{"compound": "ZrTa5", "space_group": "P2/m", "method": "DFT (r2SCAN)", "cell volume V [Å³]": 112.6, "number of atoms in the cell": 6}
{"compound": "ScZn4Al", "space_group": "F-43m", "method": "DFT-LDA", "unit cell volume [Å³]": 358.7, "number of atoms in the cell": 24}
{"compound": "MgSiP2O8", "space_group": "Amm2", "method": "MACE-MPA-0+D3(BJ) (machine-learned potential)", "cell volume V [Å³]": 245.4, "number of formula units Z": 2}
{"compound": "Ba4CoRe2O12", "space_group": "R-3m", "method": "r2SCAN+U", "cell volume (hexagonal axes, 57 atoms) [Å³]": 786.6}